First-principles data

FeGe$_{3}$Ir$_{4}$Y$_{2}$ in #115, neutral point defect Vac$_{Fe}$, under iron-rich conditions | DFT (r2SCAN) | formation enthalpy 0.96 eV